## HInO<sub>2</sub> in No. 31
PET-OMAD-S (machine-learned potential) results
unit cell volume (Z = 2): 79.50 Å³

## LaCuOSe (lanthanum copper oxyselenide) in No. 129
rVV10 results
unit-cell volume: 150.0 Å³
number of atoms in the cell: 8

## BaSrNb<sub>2</sub>O<sub>6</sub> in No. 123
PBEsol results
volume of the conventional unit cell: 132.6 Å³
number of formula units Z: 1

## BaLaPd<sub>2</sub>Sn<sub>4</sub> in No. 38
r2SCAN results
unit cell volume (16 atoms): 426.7 Å³